Computed values

Sc<sub>5</sub>Ti<sub>5</sub>Sn<sub>6</sub> [Amm2]
functional: r2SCAN
net magnetization: 0.3 Bohr magnetons per atom

Fe<sub>3</sub>ScRh<sub>2</sub>O<sub>9</sub> [P6<sub>3</sub>/mcm]
functional: r2SCAN+U
remark: the magnetic order is undecided
net magnetization: 0.3 Bohr magnetons per atom

TlPu2Cl6 [C2/m]
functional: r2SCAN+U
net magnetization: 1.2 Bohr magnetons per atom

double perovskite cesium sodium iron chloride [Fm-3m]
functional: PBEsol
remark: in its own antiferromagnetic order
net magnetization: 0.0 Bohr magnetons per atom